{"formula": "RbNaIn2I8", "sg": "P-3", "xc": "r2SCAN+rVV10", "energy above the convex hull [meV/atom]": 15, "cohesive energy of the solid [eV per atom]": 2.52, "mass per unit volume [g/cm3]": 4.34, "formation enthalpy with spin-orbit coupling [eV per atom]": -0.933}
{"formula": "SrMg2S3", "sg": "P-3m1", "case": "interstitial S, in the growth that favours it most", "xc": "r2SCAN with HSE06 band edges", "formation energy for EF in the middle of the band gap [eV]": 0.95}
{"formula": "Mg5Ag4", "sg": "I4/mmm", "xc": "DFT-r2SCAN", "density of electronic states at εF [per eV per atom]": 0.27}
{"formula": "CuV2S4", "sg": "Fd-3m", "case": "j: 0.54, double counting: fixed, kelvin: 600", "xc": "PBEsol+DMFT at 600 K with J = 0.54 eV and a fixed double counting, paramagnetic", "Eg (DMFT, paramagnetic) [eV]": 0.0, "DMFT mass enhancement": 2.10, "Sommerfeld coefficient γ per formula unit from DMFT [mJ/(mol K²)]": 26.7, "maximum persistent local moment μ_loc (one Cartesian component, paramagnetic DMFT) [Bohr magnetons]": 1.10, "largest DMFT instantaneous on-site magnetic moment (z component) [Bohr magnetons]": 2.03, "observed": "CuV2S4 (spinel, Fd-3m): band gap 0 eV (a metal, no gap)"}
{"formula": "TaNiCu", "sg": "P-6m2", "xc": "EAM (force field)", "lowest zone-center optical phonon frequency (negative if imaginary) [cm^-1]": 10.30}
{"formula": "CuZnO2", "sg": "C2", "xc": "r2SCAN+U", "mass per unit volume [g/cm3]": 6.79, "energy above the convex hull of competing phases [meV/atom]": 107}
{"formula": "BaSrTi2O6(110) [I4mm] [perovskite (100)] grown on CaHCl(001) [P4/nmm]", "xc": "r2SCAN+rVV10", "shortest interatomic distance across the interface [Å]": 2.77}
{"formula": "NbIrCo2", "sg": "Amm2", "case": "-1% uniaxial strain along [010]", "xc": "DFT-PBEsol", "density of states within about 0.2 eV of the Fermi energy [states/eV per atom]": 0.808, "energy relative to the unstrained structure [meV/atom]": 1.730, "uniaxial stress (tension positive) [GPa]": -4.171}
{"formula": "junction between GaN and InAlN (In fraction 0.1875) grown on AlN(0001)", "xc": "HSE06 + SOC", "conduction band step from GaN to In0.1875Al0.8125N [eV]": 0.198, "computed Eg(GaN) [eV]": 3.32, "computed Eg(In0.1875Al0.8125N) [eV]": 3.61}
{"formula": "Ni6Pt5Cu", "sg": "Immm", "xc": "DFT-r2SCAN", "d ln M/d ln V": 1.13, "bulk modulus (K) [GPa]": 224}
{"formula": "CdH2Cl2", "sg": "C2/m", "xc": "r2SCAN+rVV10", "number of 4d electrons per cadmium atom in filled states": 10, "normalized first moment of the occupied Cd 4d projected density of states about the VBM [eV]": -6.26, "number of 1s electrons per hydrogen atom in filled states": 1.0, "normalized first moment of the occupied H 1s projected density of states about the VBM [eV]": -2.68, "number of 3p electrons per chlorine atom in filled states": 5.6, "normalized first moment of the occupied Cl 3p projected density of states about the VBM [eV]": -1.24}
{"formula": "MoCoGaC", "sg": "P-3m1", "xc": "DFT-PBEsol", "enthalpy of formation [eV per atom]": -0.14}
{"formula": "Mn4GeSe8", "sg": "F-43m", "case": "at 300 K", "xc": "DFT-r2SCAN", "remark": "metallic, and in good metals electrons carry most of the heat; the lattice part leaves out scattering by electrons, so may be too high", "lattice thermal conductivity κL [W m⁻¹ K⁻¹]": 1.5, "lattice contribution to thermal conductivity in the isotopically pure limit [W m⁻¹ K⁻¹]": 1.5, "lattice thermal conductivity including grain-boundary scattering (100 nm grains) [W m⁻¹ K⁻¹]": 1.1, "lattice thermal diffusivity αL [mm²/s]": 0.83, "isochoric volumetric heat capacity [MJ/(m³ K)]": 1.76, "heat-capacity-weighted anharmonic linewidth-to-frequency ratio in percent": 2.4}
{"formula": "Fe2Pt2PdNi2", "sg": "C2/m", "xc": "DFT-r2SCAN", "density of states within about 0.2 eV of the Fermi energy [states/eV per atom]": 0.745, "spin polarisation near the Fermi level [%]": -66.27, "largest atomic spin magnetic moment [Bohr magnetons]": 3.152}
{"formula": "SrCa2SnS4", "sg": "P2/m", "xc": "r2SCAN+rVV10", "mean Bader atomic volume of strontium [Å^3]": 18.2, "mean Bader atomic volume of calcium [Å^3]": 13.5, "mean Bader atomic volume of tin [Å^3]": 22.9, "mean Bader atomic volume of sulfur [Å^3]": 31.9}
{"formula": "AgPtBr2F4", "sg": "C2/m", "xc": "DFT-r2SCAN", "spectral position of the reflectivity minimum [nm]": 480, "R at the reflectance dip [%]": 15}
{"formula": "CaYRh2", "sg": "P4/mmm", "case": "(110) surface, 9.5 Å film", "xc": "DFT-PBEsol", "density of states within about 0.2 eV of the Fermi energy [states/eV per atom]": 0.675}
{"formula": "In3P2", "sg": "P-3m1", "xc": "DFT-HSE06", "computed electronic band gap [eV]": 0.00}
{"formula": "BaZnSi", "sg": "P63/mmc", "xc": "DFT-r2SCAN", "perceptual lightness L*": 65, "a*": 10, "CIELAB yellow-blue coordinate b*": -3, "CIE 1976 a,b chroma": 10}
{"formula": "KAlVF6", "sg": "Imma", "xc": "r2SCAN+U", "V/N [Å3/atom]": 13.9}
{"formula": "La5Ge3P", "sg": "P63/mcm", "xc": "DFT-r2SCAN", "occupied Ge 4p band center relative to the Fermi level [eV]": -1.35, "number of 3p electrons per phosphorus atom in filled states": 3.6, "occupied P 3p band center relative to the Fermi level [eV]": -2.43}
{"formula": "AgCu3Se3", "sg": "R-3", "xc": "DFT-r2SCAN", "enthalpy of formation [eV per atom]": -0.15}
{"formula": "MnNiRh6", "sg": "P4/mmm", "xc": "DFT-r2SCAN", "shortest Rh–Rh distance [Å]": 2.64, "Ni–Rh nearest-neighbor distance [Å]": 2.65, "Mn–Rh nearest-neighbor distance [Å]": 2.67}
{"formula": "Tl3IBr2", "sg": "Immm", "xc": "DFT-PBEsol", "lowest zone-center optical phonon frequency (negative if imaginary) [cm^-1]": 22.19, "average ε∞": 5.792, "mean long-wavelength refractive index": 2.407}